r2SCAN+rVV10 gives orthorhombic NaScHfO4 (Pmc21) an electrons' distance to the next band at their edge of 0.09 eV, a holes' least distance to the next band, among the states near their edge of 0.00 eV, a hole mass in the lightest direction of 0.91 mₑ, a hole mass in the heaviest direction of 6.09 mₑ, a distance from the holes' edge to the other spin's of 0.00 eV and a holes' distance to the next band at their edge of 0.12 eV.